Compound, Symmetry, Theory, Remark, Total spin moment [μB per formula unit]
GdPtCu3Be, P-6m2, r²SCAN, -, 0.00
EuAg3Hg2, Cmmm, PBEsol, another spin order may be lower, 7.09
Cr2P2O7, C2/m, r2SCAN+U, -, 0.00
SrMg3Pd2, P6/mmm, r²SCAN, -, 0.41
Li4Pr2BeSiO8, P-42m, r²SCAN, 4f moments left out, 0.00
CsNiBr3, P63/mmc, HISS, other calculations of this phase find no net moment, 2.0
Pb3Ta2S4, P-3m1, vdW-DF3-opt2, -, 0.00
Fe3Co3Cu4, P3m1, r²SCAN, another spin order may be lower, 13.52
ReMn7Co16Si8, Fm-3m, r²SCAN, the magnetic order is undecided, 40.0
Ca2Y3Ge3, P63/mcm, r²SCAN, the magnetic order is undecided, 0.91
MgZn2Se3, Cc, r²SCAN, -, 0.00
La2GaTe, Cmcm, r2SCAN+rVV10, -, 0.00
FeTe, P63/mmc, LDA+SOC, other calculations of this phase find no net moment, 2.07
VCo4Ni, C2/m, r²SCAN, doubtful; another spin order may be lower, 5.48
Mg3Hg4Cd8SnS16, Pm, HSEsol, -, 0.00
Pr2VO4(AsO4), I-4m2, r2SCAN+rVV10, 4f moments left out, 0.00